Calculated properties

tetragonal Y4Ru3Ag in No. 123
functional: r²SCAN
hull distance: 9 meV per atom
cohesive energy: 5.13 eV per atom
density of states at the Fermi energy: 0.47 per eV per atom
Sommerfeld constant without mass enhancement: 8.88 mJ/(mol K²)
D_calc: 7.71 g/cm^3